{"compound": "(001)-oriented Mo2Hf2C3 surface", "space_group": "#12", "system": "15.6 Å thick", "method": "PBEsol+DMFT", "electronic specific heat coefficient [mJ/(mol K²)]": 9.163}